Computed values

Calculations on Hf4B3C (space group Pm-3m) with PET-OMAD-S (machine-learned potential) yield a lowest zone-centre optic mode frequency (negative when imaginary) of 126.1 1/cm.

Calculations on Sc4Mg (space group I4/m) with r²SCAN yield an electron population outside the atomic regions per formula unit of 0.36.

With PBEsol+DMFT at 600 K with a fixed double counting, paramagnetic, we obtain for Ru5PdGa6 (space group Immm) an Eg (DMFT, paramagnetic) of 0.0 eV, a DMFT mass enhancement 1/Z of 1.17, a DMFT electronic specific heat coefficient per formula unit of 15.7 mJ/(mol K²), a largest DMFT instantaneous on-site magnetic moment (z component) of 1.44 μ_B and a largest long-lived local moment along one axis in paramagnetic DMFT of 0.11 μ_B.

With r²SCAN, we obtain for CeNiPaS4 (space group P-1) an absolute local spin moment on Ce including SOC of 0.92 μ_B and a total spin moment (SOC included) of 0.98 μB per formula unit.

Calculations on B5P3Sb2 (space group R3m) (+3% biaxial strain in the (0001) plane) with SevenNet-0+D3(BJ) (machine-learned potential) yield an average volume per atom of 14.5 Å³ per atom.

Calculations on AuHf4S8 (space group F-43m) with r²SCAN yield a mean Bader basin volume V_Bader of Au of 24.6 Å^3, a mean Bader basin volume V_Bader of Hf of 12.5 Å^3 and a mean Bader basin volume V_Bader of S of 26.9 Å^3.

Calculations on Fe4S5 (space group P4/n) with r2SCAN+rVV10 yield a second-order elastic constant C11 of 66.3 GPa, a second-order elastic constant C12 of 21.6 GPa, a second-order elastic constant C13 of 12.8 GPa, a second-order elastic constant C33 of 26.9 GPa, a second-order elastic constant C44 of 11.0 GPa and a second-order elastic constant C66 of 28.3 GPa.

Calculations on Nb4W2Ge3C3 (space group C2/c) with r²SCAN yield a ρλ along the worst axis of 18.4 ×10⁻¹⁶ Ω m².

With r²SCAN, we obtain for La2Mn3Cu9Sb7 (space group P-6) an average volume per atom of 19.2 Å³ per atom.

With HSE06, we obtain for In2GaP2Sb (space group I-4m2) (under 0.5 GPa pressure) a computed energy gap of 0.82 eV.

With HSE06, we obtain for Al on Mg's site in high-temperature clinoenstatite (MgSiO3) (space group C2/c) (site 4e at 0 0.1 0.25) an E(+/−) - E_VBM of 5.78 eV and an E_CBM - E(+/−) of 0.80 eV.

Calculations on CaLaAgF6 (space group P3) with r²SCAN yield a highest lattice vibrational frequency of 426 1/cm, a highest LO phonon frequency at Γ of 426 1/cm, a phonon band centre of 220 1/cm, a θD (from mean phonon frequency) of 421 K, a widest gap in the phonon density of states of 0 1/cm and a phonon zero-point energy EZP of 40.9 meV atom⁻¹.